## an amorphous solid of 25.0% Na2O, 75.0% SiO2 by moles
r2SCAN+rVV10 results
remark: a learned potential made the glass
harmonic cV at 500 K: 1.02 J g⁻¹ K⁻¹
harmonic cV at 600 K: 1.07 J g⁻¹ K⁻¹

## Hf2AgAu3 (space group P4mm)
DFT (r2SCAN) results
bulk resistivity times mean free path along the axis where the product is largest: 58.9 ×10⁻¹⁶ Ω m²